Computed values

With r2SCAN, we obtain for Fe2CoRh [P4/mmm] a density of 9.14 g/cm3, an E$_{compound}$ − E$_{competing}$ phases of 13 meV/atom, an E$_{coh}$ of 5.09 eV atom⁻¹ and a N(E$_F$) of 0.58 per eV per atom.
With r2SCAN+D3(BJ), we obtain for C16H16N2S4 [P-1] a density of 1.509 g/cm3, a mean nearest-neighbour (NN) spacing of 1.201 Å, a lattice parameter a of 5.936 Å, a b lattice parameter of 7.963 Å, a c of 9.137 Å and a mean first-shell distance at the S site of 1.727 Å.
With r2SCAN, we obtain for antiperovskite Mn$_3$SnN a density of 7.24 g/cm3, an E$_{compound}$ − E$_{competing}$ phases of -8 meV/atom, an E$_{coh}$ of 3.88 eV atom⁻¹ and a N(E$_F$) of 0.32 per eV per atom.
With r2SCAN, we obtain for BaWS$_4$ [I4$_1$/a] a density of 4.31 g/cm3, an E$_{compound}$ − E$_{competing}$ phases of 65 meV/atom and an E$_{coh}$ of 4.86 eV atom⁻¹.
Calculations on Tm$_2$PbTe [I4$_1$/amd] with r2SCAN+rVV10 yield a density of 9.73 g/cm3, an E$_{compound}$ − E$_{competing}$ phases of -23 meV/atom and a N(E$_F$) of 0.13 per eV per atom.
With r2SCAN+U, we obtain for a substitutionally disordered alloy of Ni$_x$Cu$_{1-x}$O (x = 0.75) [Fm-3m] a density of 6.82 g/cm3 and a (V − V$_{Vegard}$)/V$_{Vegard}$ of 0.6 %.
With r2SCAN, we obtain for AcRh2Si2 [I4/mmm] a density of 8.58 g/cm3, an E$_{compound}$ − E$_{competing}$ phases of 30 meV/atom, an E$_{coh}$ of 5.79 eV atom⁻¹ and a N(E$_F$) of 0.47 per eV per atom.
Calculations on amorphous Ta$_{0.7}$Si$_{0.17}$Hf$_{0.13}$O$_{2.35}$ with r2SCAN+rVV10 (remark: a learned potential made the glass) yield a density of 6.697 g/cm3, a modulus of elasticity in tension of 81.791 GPa, an average cation CN of 5.330, an average bond length of 1.923 Å and a formation energy of -3.071 eV atom⁻¹.